Calculated properties

1. hexagonal Sc10Sb3As3 in #189: DFT-r2SCAN total magnetic moment 2.57 μB per formula unit
2. cubic FeCs2Cl6 in #225: r2SCAN+U total magnetic moment per formula unit 4.00 μB
3. orthorhombic Sc11ZnN12 in #65: DFT-PBEsol total magnetic moment per formula unit 0.00 μB
4. cubic GaNiRhMn in #216: DFT-PBEsol total spin moment per formula unit 4.42 μB
5. rhombohedral CrTi15C8 in #160: DFT-PBEsol total magnetic moment 0.00 μB/formula unit
6. C15 Rh2Lu: DFT-r2SCAN magnetic moment per formula unit 0.00 μB
7. TiNiSi-type NiMnGe: N12 magnetic moment per formula unit 2.91 μB
8. trigonal PtIrBaO6 in #149: DFT-HSE06 (remark: other calculations of this phase find no net moment) magnetic moment per formula unit 3.00 μB
9. CaNb2O6 in C2/m: DFT-r2SCAN magnetic moment 0.00 μB/formula unit
10. monoclinic BiSb2Br2 in #12: r2SCAN+rVV10 total magnetic moment 0.00 μB/formula unit
11. tetragonal Al2V3Ti in #129: DFT-r2SCAN total magnetic moment 0.00 μB/formula unit
12. orthorhombic Ru2LaGeN in #63: DFT-r2SCAN total spin moment per formula unit 0.00 μB